Simulation summary

## NdPO4 (P6222, No. 180), at a temperature of 600 K
DFT (r2SCAN) results
median free path of the heat carriers: 15 nm
thermal-conductivity-weighted median phonon group velocity: 3.0 km/s
median relaxation time τ of the heat carriers: 4.0 ps

## K2ZnSiSe4 (Fddd, No. 70), at a temperature of 300 K
r²SCAN+rVV10 results
median free path of the heat carriers: 4.1 nm
thermal-conductivity-weighted median phonon group velocity: 1.5 km/s
median relaxation time τ of the heat carriers: 2.5 ps

## C14 TaCo2, at a temperature of 600 K
DFT (r2SCAN) results
median free path of the heat carriers: 8.4 nm
thermal-conductivity-weighted median phonon group velocity: 2.0 km/s
median relaxation time τ of the heat carriers: 5.0 ps